[r²SCAN+rVV10] VSi2O2N2 [P-3m1]: density = 3.91 g/cm3, signed distance to the hull of all other phases (positive above) = 131 meV atom⁻¹, atomization energy per atom = 6.21 eV per atom
[DFT (r2SCAN)] rhombohedral SnCdF6 [R-3, No. 148]: density = 4.76 g/cm3, signed distance to the hull of all other phases (positive above) = -71 meV atom⁻¹
[DFT (r2SCAN)] trigonal Bi2Rb3Cl9 [P321, No. 150]: density = 3.45 g/cm3, signed distance to the hull of all other phases (positive above) = 19 meV atom⁻¹, atomization energy per atom = 2.99 eV per atom
[r²SCAN+U+rVV10] monoclinic CoAgRb2Cl6 [C2/m, No. 12]: density = 3.52 g/cm3, signed distance to the hull of all other phases (positive above) = 42 meV atom⁻¹
[r²SCAN+U+rVV10] Cr2SiO4 [Fddd]: density = 4.30 g/cm3, signed distance to the hull of all other phases (positive above) = 87 meV atom⁻¹
[DFT (PBEsol)] trigonal Ge9As [P3m1, No. 156]: density = 5.40 g/cm3, total DOS at the Fermi energy = 0.19 per eV per atom
[r²SCAN+rVV10] K2PtTe2 [Immm]: density = 5.52 g/cm3, atomization energy per atom = 3.53 eV per atom
[DFT (r2SCAN)] cubic YOF [F-43m]: density = 5.28 g/cm3, signed distance to the hull of all other phases (positive above) = 47 meV atom⁻¹, atomization energy per atom = 6.78 eV per atom; vs experimental value: YOF (rhombohedral, R-3m): density = 5.23 g/cm³ (powder, X-ray density, X-ray diffraction)
[DFT (r2SCAN)] KBeAs [P63/mmc]: density = 3.01 g/cm3, signed distance to the hull of all other phases (positive above) = 23 meV atom⁻¹, atomization energy per atom = 3.04 eV per atom
[r²SCAN+D4] Hg2TeO3 [Pma2]: density = 7.96 g/cm3, signed distance to the hull of all other phases (positive above) = 44 meV atom⁻¹; vs experimental value: density = 8.108 g/cm³ (magnolite, calculated from X-ray cell)
[DFT (r2SCAN)] tetragonal PbCsH [P4/nmm, No. 129]: density = 4.46 g/cm3, signed distance to the hull of all other phases (positive above) = 218 meV atom⁻¹, atomization energy per atom = 2.00 eV per atom, total DOS at the Fermi energy = 0.34 per eV per atom
[DFT (r2SCAN)] cubic NpRbO3 [Pm-3m, No. 221]: density = 7.69 g/cm3, signed distance to the hull of all other phases (positive above) = 53 meV atom⁻¹, atomization energy per atom = 5.68 eV per atom
[DFT (r2SCAN)] trigonal Sn2PtPdMg [P3m1, No. 156]: density = 9.45 g/cm3, atomization energy per atom = 4.18 eV per atom, total DOS at the Fermi energy = 0.189 per eV per atom
[r²SCAN+D4] orthorhombic LiH2PO4 [C222, No. 21]: density = 2.30 g/cm3; vs experimental value: LiH2PO4 (Pna21): density = 2.03 g/cm³
[r²SCAN+rVV10] Au3In3P4 [R3m]: density = 7.75 g/cm3, signed distance to the hull of all other phases (positive above) = 257 meV atom⁻¹, atomization energy per atom = 3.34 eV per atom
[DFT (PBEsol)] elpasolite ScNaK2F6: density = 2.853 g/cm3, mean nearest-neighbour distance = 2.226 angstrom, a-axis lattice constant = 8.461 angstrom, average distance from the Sc site to its 6 nearest neighbors = 2.006 angstrom; vs experimental value: a = 8.482 Å (cubic, perovskite-related)